Calculated properties

[DFT (r2SCAN)] CdMg2O3 (P-3m1): elastic stiffness C11 = 281 GPa, elastic stiffness C12 = 92.6 GPa, elastic stiffness C13 = 88.4 GPa, elastic stiffness C33 = 320 GPa, elastic stiffness C44 = 79.0 GPa, elastic stiffness C14 = -9.1 GPa
[DFT (r2SCAN)] Al2Fe3Cr (Cmmm): elastic stiffness C11 = 247 GPa, elastic stiffness C12 = 36.6 GPa, elastic stiffness C13 = 121 GPa, elastic stiffness C22 = 256 GPa, elastic stiffness C23 = 109 GPa, elastic stiffness C33 = 217 GPa
[DFT (r2SCAN)] NdNaO2 (I4_1/amd): elastic stiffness C11 = 198 GPa, elastic stiffness C12 = 101 GPa, elastic stiffness C13 = 66.7 GPa, elastic stiffness C33 = 83.7 GPa, elastic stiffness C44 = 49.3 GPa, elastic stiffness C66 = 63.9 GPa
[r2SCAN+rVV10] AgLaTe2 (P2_1/c): elastic stiffness C46 = 0.2 GPa
[DFT (r2SCAN)] Bi2GeO5 (C2/c): elastic stiffness C11 = 68.0 GPa, elastic stiffness C12 = 25.3 GPa, elastic stiffness C13 = 52.5 GPa, elastic stiffness C22 = 130 GPa, elastic stiffness C23 = 19.9 GPa, elastic stiffness C33 = 75.9 GPa
[r2SCAN+rVV10] C24H22Na2O12P4 (P-1): elastic stiffness C11 = 38.2 GPa, elastic stiffness C12 = 20.4 GPa, elastic stiffness C13 = 24.3 GPa, elastic stiffness C22 = 44.9 GPa, elastic stiffness C23 = 16.9 GPa, elastic stiffness C33 = 96.9 GPa
[DFT (r2SCAN)] Zn7Ir3 (C2/m): elastic stiffness C46 = -7.4 GPa
[r2SCAN+rVV10] C8H8N4S (P-1): elastic stiffness C45 = -1.4 GPa, elastic stiffness C46 = 1.8 GPa, elastic stiffness C56 = -2.0 GPa
[r2SCAN+rVV10] matlockite-type lead fluoroiodide: elastic stiffness C11 = 66.9 GPa, elastic stiffness C12 = 25.5 GPa, elastic stiffness C13 = 20.9 GPa, elastic stiffness C33 = 22.2 GPa, elastic stiffness C44 = 14.3 GPa, elastic stiffness C66 = 24.3 GPa
[DFT (r2SCAN)] hydroboracite (CaMgB6O8(OH)6·3H2O): elastic stiffness C11 = 125 GPa, elastic stiffness C12 = 46.3 GPa, elastic stiffness C13 = 24.2 GPa, elastic stiffness C22 = 77.3 GPa, elastic stiffness C23 = 22.8 GPa, elastic stiffness C33 = 70.9 GPa
[DFT (r2SCAN)] SnCu5 (C2/m): elastic stiffness C44 = 69.7 GPa, elastic stiffness C55 = 34.2 GPa, elastic stiffness C66 = 67.8 GPa, elastic stiffness C15 = 24.2 GPa, elastic stiffness C25 = 1.0 GPa, elastic stiffness C35 = -20.3 GPa
[DFT (r2SCAN)] Zn4Cu5Te3O18 (C2/c): elastic stiffness C11 = 187 GPa, elastic stiffness C12 = 104 GPa, elastic stiffness C13 = 82.4 GPa, elastic stiffness C22 = 267 GPa, elastic stiffness C23 = 102 GPa, elastic stiffness C33 = 207 GPa
[r2SCAN+U] BaCrB2O6 (P-1): elastic stiffness C45 = -2.9 GPa, elastic stiffness C46 = -18.5 GPa, elastic stiffness C56 = -17.6 GPa
[DFT (r2SCAN)] SnRh6Sb (Fm-3m): elastic stiffness C11 = 318 GPa, elastic stiffness C12 = 178 GPa, elastic stiffness C44 = 123 GPa
[DFT (r2SCAN)] Cu4Al (P213): elastic stiffness C11 = 200 GPa, elastic stiffness C12 = 118 GPa, elastic stiffness C44 = 67.8 GPa
[DFT (r2SCAN)] verbeekite (palladium diselenide): elastic stiffness C44 = 29.4 GPa, elastic stiffness C55 = 30.5 GPa, elastic stiffness C66 = 40.6 GPa, elastic stiffness C15 = 2.2 GPa, elastic stiffness C25 = 6.6 GPa, elastic stiffness C35 = -2.6 GPa
[DFT (r2SCAN)] Rh3PdGe4 (Pm): elastic stiffness C44 = 80.3 GPa, elastic stiffness C55 = 93.5 GPa, elastic stiffness C66 = 90.0 GPa, elastic stiffness C15 = 0.2 GPa, elastic stiffness C25 = -0.2 GPa, elastic stiffness C35 = 3.9 GPa
[DFT (r2SCAN)] Y2RhIrSi2 (Pmc21): elastic stiffness C11 = 250 GPa, elastic stiffness C12 = 119 GPa, elastic stiffness C13 = 76.2 GPa, elastic stiffness C22 = 176 GPa, elastic stiffness C23 = 105 GPa, elastic stiffness C33 = 247 GPa
[r2SCAN+rVV10] AlBiSeCl4 (I-4): elastic stiffness C11 = 36.1 GPa, elastic stiffness C12 = 12.6 GPa, elastic stiffness C13 = 11.4 GPa, elastic stiffness C33 = 24.4 GPa, elastic stiffness C44 = 5.8 GPa, elastic stiffness C66 = 9.6 GPa
[DFT (r2SCAN)] AuSiF6 (P-1): elastic stiffness C24 = -5.2 GPa, elastic stiffness C25 = 6.9 GPa, elastic stiffness C26 = -0.4 GPa, elastic stiffness C34 = 13.3 GPa, elastic stiffness C35 = -3.1 GPa, elastic stiffness C36 = 0.4 GPa
[DFT (r2SCAN)] Rb5SiO5H (C2/m): elastic stiffness C11 = 59.4 GPa, elastic stiffness C12 = 20.8 GPa, elastic stiffness C13 = 23.8 GPa, elastic stiffness C22 = 49.4 GPa, elastic stiffness C23 = 24.9 GPa, elastic stiffness C33 = 57.0 GPa
[DFT (r2SCAN)] Ni5Sr2Si4 (C2/m): elastic stiffness C46 = -13.5 GPa
[DFT (r2SCAN)] Ga2Ni4V3 (P-3m1): elastic stiffness C11 = 326 GPa, elastic stiffness C12 = 150 GPa, elastic stiffness C13 = 115 GPa, elastic stiffness C33 = 361 GPa, elastic stiffness C44 = 50.6 GPa, elastic stiffness C14 = -52.4 GPa
[DFT (r2SCAN)] Ni2ZrSi2 (P4/nmm): elastic stiffness C11 = 294 GPa, elastic stiffness C12 = 96.1 GPa, elastic stiffness C13 = 166 GPa, elastic stiffness C33 = 246 GPa, elastic stiffness C44 = 99.0 GPa, elastic stiffness C66 = 79.7 GPa
[DFT (r2SCAN)] Co4Ti3Mg (R-3m): elastic stiffness C11 = 271 GPa, elastic stiffness C12 = 85.1 GPa, elastic stiffness C13 = 82.1 GPa, elastic stiffness C33 = 265 GPa, elastic stiffness C44 = 88.9 GPa, elastic stiffness C14 = -3.0 GPa
[DFT (r2SCAN)] ZnPtYCa (Amm2): elastic stiffness C11 = 106 GPa, elastic stiffness C12 = 61.6 GPa, elastic stiffness C13 = 59.1 GPa, elastic stiffness C22 = 84.6 GPa, elastic stiffness C23 = 44.1 GPa, elastic stiffness C33 = 84.3 GPa
[DFT (r2SCAN)] RuCoBaAs2 (I-4m2): elastic stiffness C11 = 173 GPa, elastic stiffness C12 = 56.5 GPa, elastic stiffness C13 = 56.7 GPa, elastic stiffness C33 = 110 GPa, elastic stiffness C44 = 39.3 GPa, elastic stiffness C66 = 74.7 GPa
[DFT (r2SCAN)] Sr2InSn2 (C2/m): elastic stiffness C11 = 53.9 GPa, elastic stiffness C12 = 30.3 GPa, elastic stiffness C13 = 16.9 GPa, elastic stiffness C22 = 62.2 GPa, elastic stiffness C23 = 24.5 GPa, elastic stiffness C33 = 74.5 GPa
[DFT (r2SCAN)] IrFeP (F-43m) (remark: elastically unstable): elastic stiffness C11 = 356 GPa, elastic stiffness C12 = 128 GPa, elastic stiffness C44 = 9.2 GPa
[DFT (r2SCAN)] silicon oxide phosphate (R-3): elastic stiffness C11 = 172 GPa, elastic stiffness C12 = 8.3 GPa, elastic stiffness C13 = 61.1 GPa, elastic stiffness C33 = 217 GPa, elastic stiffness C44 = 68.7 GPa, elastic stiffness C14 = 2.3 GPa
[r2SCAN+rVV10] cadmium antimonide (Pbca): elastic stiffness C11 = 73.7 GPa, elastic stiffness C12 = 37.2 GPa, elastic stiffness C13 = 32.3 GPa, elastic stiffness C22 = 86.5 GPa, elastic stiffness C23 = 34.5 GPa, elastic stiffness C33 = 78.4 GPa
[DFT (r2SCAN)] Sn3Pd2Ca2 (C2/m): elastic stiffness C44 = 50.5 GPa, elastic stiffness C55 = 26.9 GPa, elastic stiffness C66 = 25.2 GPa, elastic stiffness C15 = 4.0 GPa, elastic stiffness C25 = 3.7 GPa, elastic stiffness C35 = 7.8 GPa